Calculated properties

Crystal, Space group, Theory, Result
monoclinic BiGaCr2S6, P21/m, r2SCAN, F_vib including zero-point energy at 50 K 42 meV atom⁻¹; F_vib including zero-point energy at 100 K 39 meV atom⁻¹; F_vib including zero-point energy at 200 K 24 meV atom⁻¹; F_vib including zero-point energy at 298 K 0.0 meV atom⁻¹; F_vib including zero-point energy at 600 K -115 meV atom⁻¹; F_vib including zero-point energy at 1000 K -326 meV atom⁻¹
monoclinic K3GaO3, C2/m, r2SCAN, F_vib including zero-point energy at 50 K 45 meV atom⁻¹; F_vib including zero-point energy at 100 K 42 meV atom⁻¹; F_vib including zero-point energy at 200 K 26 meV atom⁻¹; F_vib including zero-point energy at 298 K 1 meV atom⁻¹; F_vib including zero-point energy at 600 K -117 meV atom⁻¹; F_vib including zero-point energy at 1000 K -330 meV atom⁻¹
Sr3AlAs3, Cmce, r2SCAN+rVV10, F_vib including zero-point energy at 50 K 27 meV atom⁻¹; F_vib including zero-point energy at 100 K 22 meV atom⁻¹; F_vib including zero-point energy at 200 K -1 meV atom⁻¹; F_vib including zero-point energy at 298 K -35 meV atom⁻¹; F_vib including zero-point energy at 600 K -182 meV atom⁻¹; F_vib including zero-point energy at 1000 K -437 meV atom⁻¹
orthorhombic Sc2TeS2, Immm, r2SCAN+rVV10, F_vib including zero-point energy at 50 K 36 meV atom⁻¹; F_vib including zero-point energy at 100 K 32 meV atom⁻¹; F_vib including zero-point energy at 200 K 15 meV atom⁻¹; F_vib including zero-point energy at 298 K -13 meV atom⁻¹; F_vib including zero-point energy at 600 K -140 meV atom⁻¹; F_vib including zero-point energy at 1000 K -368 meV atom⁻¹
monoclinic protonated hexatitanate (Ti6O11(OH)2), C2/m, r2SCAN, F_vib including zero-point energy at 50 K 95 meV atom⁻¹; F_vib including zero-point energy at 100 K 94 meV atom⁻¹; F_vib including zero-point energy at 200 K 88 meV atom⁻¹; F_vib including zero-point energy at 298 K 75 meV atom⁻¹; F_vib including zero-point energy at 1000 K -147 meV atom⁻¹
orthorhombic LaSeCl, Pnma, r2SCAN+rVV10, F_vib including zero-point energy at 50 K 26 meV atom⁻¹; F_vib including zero-point energy at 100 K 21 meV atom⁻¹; F_vib including zero-point energy at 200 K -1 meV atom⁻¹; F_vib including zero-point energy at 298 K -34 meV atom⁻¹; F_vib including zero-point energy at 600 K -179 meV atom⁻¹; F_vib including zero-point energy at 1000 K -431 meV atom⁻¹
Co4MnS8, C2/m, r2SCAN, F_vib including zero-point energy at 50 K 47 meV atom⁻¹; F_vib including zero-point energy at 100 K 45 meV atom⁻¹; F_vib including zero-point energy at 200 K 34 meV atom⁻¹; F_vib including zero-point energy at 298 K 14 meV atom⁻¹; F_vib including zero-point energy at 600 K -88 meV atom⁻¹; F_vib including zero-point energy at 1000 K -282 meV atom⁻¹
monoclinic Cs2AlP3O10, P21/c, r2SCAN, F_vib including zero-point energy at 50 K 89 meV atom⁻¹; F_vib including zero-point energy at 100 K 87 meV atom⁻¹; F_vib including zero-point energy at 200 K 76 meV atom⁻¹; F_vib including zero-point energy at 298 K 59 meV atom⁻¹; F_vib including zero-point energy at 600 K -26 meV atom⁻¹; F_vib including zero-point energy at 1000 K -189 meV atom⁻¹